Within HSE06+D3(BJ), C4H6N4O3Se2 (P-1, No. 2) is found to have a unit-cell volume of 428.3 Å³ and a number of formula units Z of 2.
Within r²SCAN, Rb2AuF5 (P4/mmm) is found to have a unit cell volume (Z = 1) of 164.1 Å³.
aluminum telluride (AlTe) (R-3m, No. 166) was studied in PBEsol+D3, where its volume of the unit cell (hexagonal axes) equals 359.2 Å³, its number of atoms in the cell equals 12 and its volume per atom equals 29.93 Å³.
Within r2SCAN+rVV10, mercury gold sulfide (HgAu2S2) (Cmce, No. 64) is found to have a cell volume V (Z = 4) of 477.2 Å³.
Within optB88-vdW, Nb (Im-3m) is found to have a unit-cell volume of 35.99 Å³ and a number of atoms in the cell of 2.
Within SevenNet-0 (machine-learned potential), platinum nickel silicide (PtNiSi2) (Pmn2_1, No. 31) is found to have a unit cell volume of 110.3 Å³, a number of atoms in the cell of 8 and a volume per atom of 13.79 Å³.
Within r²SCAN, intermetallic V2RhIr (Cmmm, No. 65) is found to have a cell volume (8 atoms) of 108.9 Å³.
strontium iron ruthenium oxide (Sr2FeRuO6) (Fm-3m, No. 225) was studied in HISS, where its unit-cell volume (40 atoms) equals 475.0 Å³.
Within GGA-PBEsol, tin tungsten oxide (SnWO5) (Pmc2_1, No. 26) is found to have a unit cell volume (Z = 2) of 223.9 Å³.
Within GGA-PBEsol, CN3NbTi3 (P4mm, No. 99) is found to have a volume of the unit cell of 78.17 Å³ and a number of atoms in the cell of 8.
Within r2SCAN+U+rVV10, titanium vanadium oxide (TiV2O7) (R-3, No. 148) is found to have a unit-cell volume (hexagonal axes, 240 atoms) of 3554 Å³.
zinc cadmium hafnium oxide (ZnCdHfO4) (Amm2, No. 38) was studied in r2SCAN+D3(BJ)-ATM, where its unit cell volume equals 179.0 Å³ and its number of atoms in the cell equals 14.
GeP (I4mm, No. 107) was studied in r2SCAN+D4, where its volume of the conventional unit cell (Z = 10) equals 355.2 Å³.
MoS2Se6W3 (Pmm2, No. 25) was studied in rVV10, where its volume of the unit cell (12 atoms) equals 248.1 Å³.
Within GGA-PBE, Ge3N4 (I-43d, No. 220) is found to have a volume of the unit cell (28 atoms) of 328.0 Å³.
intermetallic CsLaAu2Bi2 (P6_3/mmc, No. 194) was studied in r²SCAN, where its unit-cell volume (Z = 2) equals 409.4 Å³.
Within r2SCAN+U, mercury vanadium oxide (HgV2O6) (Pbcn, No. 60) is found to have a conventional cell volume of 409.7 Å³ and a number of atoms in the cell of 36.
Within r²SCAN, half-Heusler ScPdBi (F-43m) is found to have a unit cell volume (12 atoms) of 270.7 Å³.
Mg4TeSe3 (R3m) was studied in r2SCAN+rVV10, where its volume of the conventional unit cell (hexagonal axes, 24 atoms) equals 666.2 Å³.
Within MACE-MPA-0 (machine-learned potential), intermetallic Ni7Mg (Fm-3m, No. 225) is found to have a cell volume V (32 atoms) of 365.4 Å³.
Within TM, calcium iridium arsenide (Ca2Ir3As) (R-3m, No. 166) is found to have a unit cell volume (hexagonal axes, 18 atoms) of 314.5 Å³ and a volume per atom of 17.47 Å³.
Within rigid-ion Morse (force field), magnesium zinc oxide (MgZnO2) (Pmn2_1, No. 31) is found to have a cell volume of 94.76 Å³ and a number of formula units Z of 2.
CNRuW3 (C2, No. 5) was studied in GGA-PBEsol (remark: doubtful: it relaxed to a cell whose proportions differ from the given one's by over 8%), where its conventional cell volume (Z = 2) equals 142.3 Å³ and its volume per atom equals 11.86 Å³.
calcium cobalt arsenide (CaCo5As3) (Cmcm, No. 63) was studied in r²SCAN, where its unit cell volume (36 atoms) equals 515.2 Å³.
scandium titanium nitride (ScTiN2) (R-3m, No. 166) was studied in r²SCAN, where its volume of the conventional unit cell (hexagonal axes) equals 123.6 Å³ and its number of formula units Z equals 3.
TlGaSe2 (I4/mcm) was studied in r²SCAN, where its cell volume V equals 426.8 Å³ and its number of formula units Z equals 4.
ferroelectric LiNbO3 was studied in HSE, where its cell volume (hexagonal axes) equals 315.8 Å³, its number of atoms in the cell equals 30 and its volume per atom equals 10.53 Å³.
titanium tungsten silicide (TiWSi4) (P4/mmm, No. 123) was studied in r²SCAN, where its unit cell volume equals 82.02 Å³ and its number of atoms in the cell equals 6.
Within r²SCAN, Co2LiPd2ScSn2 (P4mm, No. 99) is found to have a unit cell volume (8 atoms) of 123.8 Å³ and a volume per atom of 15.48 Å³.
platinum cobalt nickel silicide (PtCoNi2Si2) (P4mm, No. 99) was studied in GGA-PBEsol, where its volume of the conventional unit cell (Z = 1) equals 70.70 Å³.
intermetallic Y3Ag2In (P4/mmm, No. 123) was studied in r²SCAN, where its cell volume (6 atoms) equals 148.5 Å³.
titanium tantalum palladium germanide (Ti2TaPd3Ge3) (Amm2, No. 38) was studied in HSE03, where its volume of the unit cell (18 atoms) equals 279.7 Å³ and its volume per atom equals 15.54 Å³.